| Compound | Symmetry | Theory | Remark | Result |
|---|---|---|---|---|
| tetragonal LaRuSiN | P4/nmm, #129 | DFT (r2SCAN) | - | magnetic moment 0.00 μB/formula unit |
| orthorhombic FeCoP2 | Pmn21, #31 | DFT (r2SCAN) | - | magnetic moment 0.00 μB per formula unit |
| Heusler FeCo2Ge | Fm-3m | DFT (PBEsol) | - | total magnetic moment per formula unit 5.25 μB |
| orthorhombic B6O3N4 | Fdd2, #43 | DFT (r2SCAN) | - | net magnetic moment 0.00 μB/formula unit |
| Ti5Zn4B10 | P3m1 | DFT (PBE) | - | net magnetic moment 0.00 μB per formula unit |
| monoclinic AgNO3·H2O | C2, #5 | r²SCAN+rVV10 | - | net moment per formula unit 0.00 μB |
| YCoIn2 | Imma | DFT (r2SCAN) | the magnetic order is undecided | net magnetic moment 0.00 μB/formula unit |
| rhombohedral Cu2MnTi3Se8 | R-3m, #166 | DFT (r2SCAN) | - | magnetic moment 4.97 μB per formula unit |
| orthorhombic Fe3Ni4Ga | Fmmm, #69 | hybrid DFT (HSE06) | doubtful: the cells may be in different spin or electronic states, so their differences needn't come from the stated change; another spin order may be lower | magnetic moment per formula unit 11.46 μB |
| perovskite EuPdH3 | - | DFT (r2SCAN) | - | net magnetic moment per formula unit 6.96 μB |
| rhombohedral Gd6MnO12 | R-3, #148 | DFT (r2SCAN) | - | total magnetic moment per formula unit 43.00 μB |
| monoclinic TiVO4 | C2/m, #12 | r²SCAN-L | - | magnetic moment per formula unit 1.00 μB |
| orthorhombic K2Na2TlHg2VS8 | P222, #16 | r²SCAN+rVV10 | - | magnetic moment 0.00 μB per formula unit |
| monoclinic FeNb2S6 | Cc, #9 | mTASK | - | total spin moment 0.07 μB/formula unit |
| FeCo2Pd2Pt | Amm2 | DFT (r2SCAN) | - | net moment 8.01 μB/formula unit |
| tetragonal TiNbWPb | I4/mmm, #139 | DFT (r2SCAN) | - | net magnetic moment per formula unit 0.00 μB |
| tetragonal In2ScTi5Ag4 | I4/mmm, #139 | DFT (PBEsol) | another spin order may be lower | net moment 1.24 μB per formula unit |
| orthorhombic Cd2SiO4 | Fddd, #70 | DFT (r2SCAN) | - | net magnetic moment 0.00 μB/formula unit |
| Mo2AlC MAX phase | P63/mmc | DFT (r2SCAN) | - | magnetic moment 0.00 μB/formula unit |
| monoclinic TiMnAu6 | C2/m, #12 | DFT (r2SCAN) | - | magnetic moment 4.84 μB/formula unit |
| monoclinic Mn7Fe2O10 | P2, #3 | r²SCAN+U | the magnetic order is undecided | magnetic moment per formula unit 5.00 μB |
| hexagonal Sr4Zn3F14 | P-62m, #189 | DFT (r2SCAN) | - | total magnetic moment per formula unit 0.00 μB |
| O-phase Ti2NbAl | - | DFT (r2SCAN) | - | total spin moment 0.00 μB/formula unit |
| rhombohedral CaCN2 | R-3m, #166 | hybrid DFT (HSE06) | - | total magnetic moment per formula unit 0.00 μB |
| TlRuO3 | R-3 | DFT (r2SCAN) | - | total spin moment per formula unit 0.00 μB |
| Nd2MnReSn2 | P-4m2 | MVS | doubtful; another spin order may be lower | total magnetic moment 9.92 μB per formula unit |
| trigonal SrMg2Bi2 | P-3m1, #164 | DFT (PBE) | - | net magnetic moment 0.00 μB per formula unit |
| orthorhombic KBaInAs2 | Ima2, #46 | hybrid DFT (HSE06) | - | net moment 0.00 μB per formula unit |
| Rh5Ni3 | I-4m2 | DFT (PBEsol) | another spin order may be lower | magnetic moment per formula unit 3.27 μB |
| monoclinic NaTlNiO2 | P21/c, #14 | PBE+U | - | total magnetic moment 0.00 μB per formula unit |
| cubic Ti2CoGa | F-43m, #216 | OFR2 | - | magnetic moment 2.0 μB/formula unit |
| tetragonal Cu3AsSe4 | I-42m, #121 | hybrid DFT (HSE06) | - | net magnetic moment 0.00 μB per formula unit |